Computed values

Crystal, Symmetry, Functional, Remark, Formation energy [eV per atom]
CsAgPSe3, P2_1/c, r2SCAN+rVV10, -, -0.63
Bi5SbS4Te5, Cm, SG4, doubtful: it includes the strain energy of another functional's geometry, -0.21
Cs2CdSe2, Ibam, hybrid DFT (HSE06), -, -1.14
SiTe, Pnma, HSE06+D3, -, 0.17